DFT results

Cd₂Be₃S₃Se₂ (Imm2) / DFT-r2SCAN (remark: doubtful) / harmonic average of the effective mass of holes over crystal directions: 0.472 m0